Computed values

MnSe (I-4m2); PBE+U; unit cell volume 108.1 Å³; number of atoms in the cell 4
HfClI3 (P6_3mc); PET-OMAD-S+D3(BJ) (machine-learned potential); unit-cell volume 386.4 Å³; number of atoms in the cell 10
Er5Fe2Pb (I4/mcm); GGA-PBE; volume of the unit cell 794.2 Å³; number of atoms in the cell 32
antifluorite Na2Te; SCAN; cell volume 381.1 Å³; number of formula units Z 4
LiOH (P4/nmm); r2SCAN+rVV10; conventional cell volume (Z = 2) 51.00 Å³
Mg4Ga2N (I41/amd); r²SCAN; conventional cell volume 451.4 Å³; number of atoms in the cell 28
Hf4Si4P2ICl (I4mm); GGA-PBEsol; volume of the conventional unit cell 423.8 Å³; number of formula units Z 2; volume per atom 17.66 Å³
GaAl3O6 (R32); SevenNet-0+D3(BJ) (machine-learned potential); unit cell volume (hexagonal axes) 534.3 Å³; number of formula units Z 6; volume per atom 8.905 Å³
L21 Cu2MnAl; r²SCAN; volume of the conventional unit cell (Z = 4) 206.1 Å³
BaHo2FeS5 (I4/mcm); r²SCAN; volume of the unit cell 783.4 Å³; number of atoms in the cell 36
RuMo4Ni (P3m1); GGA-PBEsol; unit cell volume (6 atoms) 86.37 Å³
AgAlTe2 (I-42d); r²SCAN; unit cell volume (Z = 4) 491.2 Å³
Cu3ZrO4 (P1); r²SCAN; unit cell volume 931.2 Å³; number of atoms in the cell 80
Co3SbTe2 (Cmcm); r²SCAN; conventional cell volume (Z = 4) 442.3 Å³; volume per atom 18.43 Å³
GeHfO3 (Pm-3m); MACE-MPA-0 (machine-learned potential); unit cell volume (5 atoms) 69.08 Å³; volume per atom 13.82 Å³
W3CrO12 (Cm); GGA-PBEsol; unit-cell volume 435.9 Å³; number of atoms in the cell 32
CeNiC2 (Amm2); GGA-PBE; cell volume V 104.6 Å³; number of formula units Z 2
Tl3OF (P2_1/m); r2SCAN+rVV10; unit cell volume (10 atoms) 242.8 Å³
SrRhAl4Si2 (P4/mmm); GGA-PBEsol; volume of the unit cell (8 atoms) 144.8 Å³; volume per atom 18.10 Å³
RaPdCl6 (R-3m); r²SCAN; unit cell volume (hexagonal axes) 639.0 Å³; number of atoms in the cell 24
Ba7Bi3S2 (I4/mmm); r²SCAN; cell volume (Z = 2) 1050 Å³
TiTa2O7 (P-1); HSE; volume of the unit cell 795.6 Å³; number of formula units Z 6; volume per atom 13.26 Å³
MnNi (Amm2); PET-OMat-S (machine-learned potential); cell volume V 43.08 Å³; number of formula units Z 2; volume per atom 10.77 Å³
Ac4C2Cl5 (Immm); r2SCAN+rVV10; unit-cell volume 590.9 Å³; number of atoms in the cell 22
NaSe (P63/mmc); SOGGA11-X; conventional cell volume 208.6 Å³; number of atoms in the cell 8
MgPdF4 (Cmmm); GGA-PBE; cell volume V 155.0 Å³; number of formula units Z 2; volume per atom 12.91 Å³
SrAu2GeS4 (I222); r2SCAN+rVV10; unit cell volume (Z = 2) 377.8 Å³
NiNbMo2 (Fm-3m); MACE-MPA-0 (machine-learned potential); unit cell volume 240.8 Å³; number of atoms in the cell 16
MgW5Se8 (F-43m); LDA; volume of the conventional unit cell 1161 Å³; number of atoms in the cell 56; volume per atom 20.73 Å³
Zr2VTa (R-3m); r²SCAN (remark: not the ground state); cell volume (hexagonal axes) 236.7 Å³; number of atoms in the cell 12; volume per atom 19.72 Å³
CoNi5O8 (F-43m); GGA-PBEsol (remark: doubtful); unit cell volume (Z = 4) 519.5 Å³; volume per atom 9.276 Å³
Rh4Cu2Ag3 (Immm); r²SCAN; volume of the unit cell (18 atoms) 260.9 Å³; volume per atom 14.50 Å³